BaPr2PdO5 (space group P4/mbm) was studied in full matrix elements in PBEsol, on HSE06's bands, where its electron mobility μ_e (full matrix elements) equals 1.7 cm2/V·s. CaHgO2 (space group R-3m, No. 166) was studied in full matrix elements in PBEsol, on HSE06's bands (remark: not converged), where its electron mobility μ_e (full matrix elements) equals 50 cm2/V·s.